cubic K₂BiPaO₆ (space group #225) by DFT (r2SCAN) => calculated least direct gap with spin-orbit coupling 2.28 eV
orthorhombic Sc₂AuZn (space group #59) by DFT (r2SCAN) => states at the Fermi level 0.30 per eV per atom
trigonal GeSi₂ (space group #164), at a pressure of 1.5 GPa by DFT (r2SCAN) => volume 20.5 Å³ per atom
AuInCr4S8 (space group F-43m) by DFT (r2SCAN) => electron density of states mass 0.094 m_e, effective density of conduction states at 300 K 7.2e+17 per cm³, distance to the next conduction band of its spin 1.06 eV, distance to the conduction bottom of the other spin 0.84 eV, hole mass 2.4 m_e, hole density of states mass 4.8 m_e